DFT results

When Li2HgCl4 [P-42m, no. 111] is calculated with DFT-HSE06, the calculated minimum direct band gap is 4.11 eV, the calculated E_gap with SO coupling is 4.08 eV and the calculated Eg^dir (with SOC) is 4.08 eV.
When NbSe2I2 [C2/m, no. 12] is calculated with DFT-HSE06, the calculated minimum direct band gap is 1.88 eV, the calculated E_gap with SO coupling is 1.76 eV and the calculated Eg^dir (with SOC) is 1.85 eV.
When Li2PbMnBr6 [R3, no. 146] is calculated with DFT-HSE06, the calculated minimum direct band gap is 4.38 eV and the calculated E_gap with SO coupling is 3.58 eV.
Measurements on PbO2 (β, P42/mnm) find an optical gap of 1.7 eV. We ran DFT-HSE06 on PbO2 [P-3m1, no. 164] and found that its calculated minimum direct band gap is 1.44 eV and its calculated E_gap with SO coupling is 1.36 eV.
When C10H12FNO3 [P21, no. 4] is calculated with DFT-HSE06, the calculated minimum direct band gap is 5.17 eV and the calculated E_gap with SO coupling is 5.01 eV.
When Cs2GaVF6 [R-3m, no. 166] is calculated with DFT-HSE06, the calculated minimum direct band gap is 3.71 eV.
We ran HSE06+D3 on InSCl [R3m] and found that its calculated minimum direct band gap is 3.50 eV, its calculated E_gap with SO coupling is 3.36 eV, its ρ is 4.25 g/cc and its energy relative to the most stable decomposition products is 22 meV/atom.
When CsCl5 [C2/m, no. 12] is calculated with DFT-HSE06, the calculated minimum direct band gap is 3.60 eV and the calculated E_gap with SO coupling is 3.50 eV.
When Gd5Sc3O12 [P1, no. 1] is calculated with DFT-HSE06, the calculated minimum direct band gap is 5.97 eV and the calculated E_gap with SO coupling is 5.88 eV.
We ran DFT-HSE06 on YVSeS3 [P-1] and found that its calculated minimum direct band gap is 1.93 eV and its calculated E_gap with SO coupling is 1.83 eV.
We ran DFT-HSE06 on PrBi2O4Cl [P4/mmm, no. 123] (remark: 4f levels left out) and found that its calculated minimum direct band gap is 2.70 eV, its calculated E_gap with SO coupling is 2.08 eV and its calculated Eg^dir (with SOC) is 2.57 eV.
We ran DFT-r2SCAN on Ra2NdCu2NbO8 [P4/mmm, no. 123] (remark: 4f levels left out) and found that its calculated minimum direct band gap is 0.98 eV and its calculated E_gap with SO coupling is 0.42 eV.